N-type conduction in SrTiF6 [Fm-3m, no. 225] was studied in r2SCAN + SOC (remark: The electrons are so heavy that they may hop rather than move in bands, which the calculation assumes), where its Seebeck coefficient (1e+18 cm⁻³ doping, 600 K) equals -869 μV/K, its Seebeck coefficient (1e+19 cm⁻³ doping, 600 K) equals -670 μV/K, its Seebeck coefficient (1e+20 cm⁻³ doping, 600 K) equals -472 μV/K and its Seebeck coefficient (1e+21 cm⁻³ doping, 600 K) equals -272 μV/K.

Within HSE06 + SOC, n-type conduction in wurtzite BeTe [P63mc, no. 186] is found to have a Seebeck coefficient (1e+18 cm⁻³ doping, 600 K) of -678 μV/K, a Seebeck coefficient (1e+19 cm⁻³ doping, 600 K) of -481 μV/K, a Seebeck coefficient (1e+20 cm⁻³ doping, 600 K) of -291 μV/K and a Seebeck coefficient (1e+21 cm⁻³ doping, 600 K) of -129 μV/K.

Within r2SCAN + SOC, n-type conduction in YAgSn2Se4 [P2/m, no. 10] (remark: The undoped crystal's own electrons and holes change the coefficient by 10 μV/K or more up to 10¹⁸ per cm³ at 600 K and up to 10¹⁹ at 900 K, and the second set's often at heavier doping and lower temperature too. Those values, of which some even have their sign reversed, hang on the gap, and on giving electrons and holes the same relaxation time. r2SCAN usually makes a gap too narrow. HSE06 gives these bands a gap of 0.90 eV) is found to have a Seebeck coefficient (1e+18 cm⁻³ doping, 600 K) of -583 μV/K, a Seebeck coefficient (1e+19 cm⁻³ doping, 600 K) of -446 μV/K, a Seebeck coefficient (1e+20 cm⁻³ doping, 600 K) of -260 μV/K and a Seebeck coefficient (1e+21 cm⁻³ doping, 600 K) of -99 μV/K.

Holes in the valence band of C6H6BrCdNO3 [P-1, no. 2] was studied in r2SCAN + SOC (remark: The holes are so heavy that they may hop rather than move in bands, which the calculation assumes), where its Seebeck coefficient (1e+18 cm⁻³ doping, 600 K) equals 781 μV/K, its Seebeck coefficient (1e+19 cm⁻³ doping, 600 K) equals 582 μV/K, its Seebeck coefficient (1e+20 cm⁻³ doping, 600 K) equals 384 μV/K and its Seebeck coefficient (1e+21 cm⁻³ doping, 600 K) equals 184 μV/K.

Within r2SCAN + SOC, n-type conduction in C12H2AgBr2N4 [P-1, no. 2] (remark: The undoped crystal's own electrons and holes change the coefficient by 10 μV/K or more up to 10¹⁸ per cm³ at 300 K, up to 10²⁰ at 600 K and up to 10²⁰ at 900 K, and the second set's often at heavier doping and lower temperature too. Those values, of which some even have their sign reversed, hang on the gap, and on giving electrons and holes the same relaxation time. r2SCAN usually makes a gap too narrow. HSE06 gives these bands a gap of 0.55 eV) is found to have a Seebeck coefficient (1e+18 cm⁻³ doping, 600 K) of 51 μV/K, a Seebeck coefficient (1e+19 cm⁻³ doping, 600 K) of -16 μV/K, a Seebeck coefficient (1e+20 cm⁻³ doping, 600 K) of -227 μV/K and a Seebeck coefficient (1e+21 cm⁻³ doping, 600 K) of -64 μV/K.

Holes in the valence band of TlSbF6 [R-3m, no. 166] was studied in HSE06 + SOC, where its Seebeck coefficient (1e+18 cm⁻³ doping, 600 K) equals 810 μV/K, its Seebeck coefficient (1e+19 cm⁻³ doping, 600 K) equals 612 μV/K, its Seebeck coefficient (1e+20 cm⁻³ doping, 600 K) equals 413 μV/K and its Seebeck coefficient (1e+21 cm⁻³ doping, 600 K) equals 213 μV/K.

Within r2SCAN + SOC, n-type conduction in Sc2S3 [Fddd, no. 70] is found to have a Seebeck coefficient (1e+18 cm⁻³ doping, 600 K) of -618 μV/K, a Seebeck coefficient (1e+19 cm⁻³ doping, 600 K) of -420 μV/K, a Seebeck coefficient (1e+20 cm⁻³ doping, 600 K) of -229 μV/K and a Seebeck coefficient (1e+21 cm⁻³ doping, 600 K) of -71 μV/K.

Within r2SCAN + SOC, holes in the valence band of Ba2AgSi3 [Fddd, no. 70] (remark: The undoped crystal's own electrons and holes change the coefficient by 10 μV/K or more up to 10¹⁹ per cm³ at 300 K, up to 10²⁰ at 600 K and up to 10²¹ at 900 K, and the second set's often at heavier doping and lower temperature too. Those values, of which some even have their sign reversed, hang on the gap, and on giving electrons and holes the same relaxation time. r2SCAN usually makes a gap too narrow) is found to have a Seebeck coefficient (1e+18 cm⁻³ doping, 600 K) of -51 μV/K, a Seebeck coefficient (1e+19 cm⁻³ doping, 600 K) of -39 μV/K, a Seebeck coefficient (1e+20 cm⁻³ doping, 600 K) of 73 μV/K and a Seebeck coefficient (1e+21 cm⁻³ doping, 600 K) of 90 μV/K.

Within r2SCAN + SOC, holes in the valence band of La2Cu2O2TeSe [P4mm, no. 99] is found to have a Seebeck coefficient (1e+18 cm⁻³ doping, 600 K) of 580 μV/K, a Seebeck coefficient (1e+19 cm⁻³ doping, 600 K) of 384 μV/K, a Seebeck coefficient (1e+20 cm⁻³ doping, 600 K) of 205 μV/K and a Seebeck coefficient (1e+21 cm⁻³ doping, 600 K) of 87 μV/K.

Holes in Ca3BiSb [Pmmn] was studied in HSE06 + SOC, where its Seebeck coefficient (1e+18 cm⁻³ doping, 600 K) equals 476 μV/K, its Seebeck coefficient (1e+19 cm⁻³ doping, 600 K) equals 284 μV/K, its Seebeck coefficient (1e+20 cm⁻³ doping, 600 K) equals 125 μV/K and its Seebeck coefficient (1e+21 cm⁻³ doping, 600 K) equals 36 μV/K.

N-type conduction in ordered ZrTe0.5S1.5 [C2/m, no. 12] was studied in r2SCAN + SOC (remark: The undoped crystal's own electrons and holes change the coefficient by 10 μV/K or more up to 10¹⁹ per cm³ at 300 K, up to 10²⁰ at 600 K and up to 10²¹ at 900 K, and the second set's often at heavier doping and lower temperature too. Those values, of which some even have their sign reversed, hang on the gap, and on giving electrons and holes the same relaxation time. r2SCAN usually makes a gap too narrow. HSE06 gives these bands a gap of 0.39 eV), where its Seebeck coefficient (1e+18 cm⁻³ doping, 600 K) equals 82 μV/K, its Seebeck coefficient (1e+19 cm⁻³ doping, 600 K) equals 61 μV/K, its Seebeck coefficient (1e+20 cm⁻³ doping, 600 K) equals -138 μV/K and its Seebeck coefficient (1e+21 cm⁻³ doping, 600 K) equals -127 μV/K.

Within r2SCAN + SOC, n-type conduction in chondrodite Mg5Si2O8F2 is found to have a Seebeck coefficient (1e+18 cm⁻³ doping, 600 K) of -479 μV/K, a Seebeck coefficient (1e+19 cm⁻³ doping, 600 K) of -284 μV/K and a Seebeck coefficient (1e+20 cm⁻³ doping, 600 K) of -114 μV/K.

Within HSE06 + SOC, holes in the valence band of PbZrO3 [Cm, no. 8] is found to have a Seebeck coefficient (1e+18 cm⁻³ doping, 600 K) of 610 μV/K, a Seebeck coefficient (1e+19 cm⁻³ doping, 600 K) of 414 μV/K, a Seebeck coefficient (1e+20 cm⁻³ doping, 600 K) of 234 μV/K and a Seebeck coefficient (1e+21 cm⁻³ doping, 600 K) of 103 μV/K.

Holes in the valence band of Bi3AsTe6 [R3m, no. 160] was studied in HSE06 + SOC, where its Seebeck coefficient (1e+20 cm⁻³ doping, 600 K) equals 145 μV/K.

Electrons in Ca3TeO6 [P21/c] was studied in HSE06 + SOC, where its Seebeck coefficient (1e+18 cm⁻³ doping, 600 K) equals -511 μV/K, its Seebeck coefficient (1e+19 cm⁻³ doping, 600 K) equals -315 μV/K, its Seebeck coefficient (1e+20 cm⁻³ doping, 600 K) equals -145 μV/K and its Seebeck coefficient (1e+21 cm⁻³ doping, 600 K) equals -73 μV/K.

Within HSE06 + SOC, n-type conduction in In2Te3 [Cc, no. 9] is found to have a Seebeck coefficient (1e+18 cm⁻³ doping, 600 K) of -355 μV/K, a Seebeck coefficient (1e+19 cm⁻³ doping, 600 K) of -188 μV/K, a Seebeck coefficient (1e+20 cm⁻³ doping, 600 K) of -139 μV/K and a Seebeck coefficient (1e+21 cm⁻³ doping, 600 K) of -91 μV/K.

Within r2SCAN + SOC, holes in the valence band of ReNCl4 [I4, no. 79] (remark: The undoped crystal's own electrons and holes change the coefficient by 10 μV/K or more up to 10¹⁹ per cm³ at 900 K, and the second set's often at heavier doping and lower temperature too. Those values hang on the gap, and on giving electrons and holes the same relaxation time. r2SCAN usually makes a gap too narrow. HSE06 gives these bands a gap of 1.87 eV) is found to have a Seebeck coefficient (1e+18 cm⁻³ doping, 600 K) of 821 μV/K, a Seebeck coefficient (1e+19 cm⁻³ doping, 600 K) of 623 μV/K, a Seebeck coefficient (1e+20 cm⁻³ doping, 600 K) of 425 μV/K and a Seebeck coefficient (1e+21 cm⁻³ doping, 600 K) of 233 μV/K.

Within HSE06 + SOC, holes in CaLa4Cu6S10 [P-1] is found to have a Seebeck coefficient (1e+18 cm⁻³ doping, 600 K) of 600 μV/K, a Seebeck coefficient (1e+19 cm⁻³ doping, 600 K) of 404 μV/K, a Seebeck coefficient (1e+20 cm⁻³ doping, 600 K) of 220 μV/K and a Seebeck coefficient (1e+21 cm⁻³ doping, 600 K) of 79 μV/K.

N-type conduction in CaBiO(CO3)F [Pcca, no. 54] was studied in r2SCAN + SOC, where its Seebeck coefficient (1e+18 cm⁻³ doping, 600 K) equals -570 μV/K, its Seebeck coefficient (1e+19 cm⁻³ doping, 600 K) equals -372 μV/K, its Seebeck coefficient (1e+20 cm⁻³ doping, 600 K) equals -184 μV/K and its Seebeck coefficient (1e+21 cm⁻³ doping, 600 K) equals -51 μV/K.

N-type conduction in CsSnF3 [Pnma, no. 62] was studied in HSE06 + SOC, where its Seebeck coefficient (1e+18 cm⁻³ doping, 600 K) equals -692 μV/K, its Seebeck coefficient (1e+19 cm⁻³ doping, 600 K) equals -494 μV/K, its Seebeck coefficient (1e+20 cm⁻³ doping, 600 K) equals -299 μV/K and its Seebeck coefficient (1e+21 cm⁻³ doping, 600 K) equals -123 μV/K.

N-type conduction in BaAl2Si3O4N4 [Cmc21, no. 36] was studied in HSE06 + SOC, where its Seebeck coefficient (1e+18 cm⁻³ doping, 600 K) equals -510 μV/K, its Seebeck coefficient (1e+19 cm⁻³ doping, 600 K) equals -314 μV/K and its Seebeck coefficient (1e+20 cm⁻³ doping, 600 K) equals -137 μV/K.

Holes in the valence band of Ga2MoO6 [P42/mnm, no. 136] was studied in HSE06 + SOC, where its Seebeck coefficient (1e+18 cm⁻³ doping, 600 K) equals 652 μV/K, its Seebeck coefficient (1e+19 cm⁻³ doping, 600 K) equals 454 μV/K, its Seebeck coefficient (1e+20 cm⁻³ doping, 600 K) equals 260 μV/K and its Seebeck coefficient (1e+21 cm⁻³ doping, 600 K) equals 99 μV/K.

N-type conduction in Bi2(SO4)3 [C2/c, no. 15] was studied in HSE06 + SOC (remark: The electrons are so heavy that they may hop rather than move in bands, which the calculation assumes), where its Seebeck coefficient (1e+18 cm⁻³ doping, 600 K) equals -765 μV/K, its Seebeck coefficient (1e+19 cm⁻³ doping, 600 K) equals -566 μV/K, its Seebeck coefficient (1e+20 cm⁻³ doping, 600 K) equals -368 μV/K and its Seebeck coefficient (1e+21 cm⁻³ doping, 600 K) equals -173 μV/K.

N-type conduction in Cu2ZnSnSeS3 [P1, no. 1] was studied in r2SCAN + SOC (remark: The undoped crystal's own electrons and holes change the coefficient by 10 μV/K or more up to 10¹⁸ per cm³ at 600 K and up to 10¹⁹ at 900 K, and the second set's often at heavier doping and lower temperature too. Those values hang on the gap, and on giving electrons and holes the same relaxation time. r2SCAN usually makes a gap too narrow. HSE06 gives these bands a gap of 1.16 eV), where its Seebeck coefficient (1e+18 cm⁻³ doping, 600 K) equals -269 μV/K, its Seebeck coefficient (1e+19 cm⁻³ doping, 600 K) equals -151 μV/K and its Seebeck coefficient (1e+20 cm⁻³ doping, 600 K) equals -94 μV/K.